- CdAl4O7 (space group C2/c): DFT-r2SCAN vibrational contribution to the entropy at 50 K 11 J/(mol K), vibrational contribution to the entropy at 100 K 42 J/(mol K), vibrational contribution to the entropy at 200 K 118 J/(mol K), vibrational contribution to the entropy at 298 K 187 J/(mol K), vibrational contribution to the entropy at 600 K 352 J/(mol K), vibrational contribution to the entropy at 1000 K 493 J/(mol K)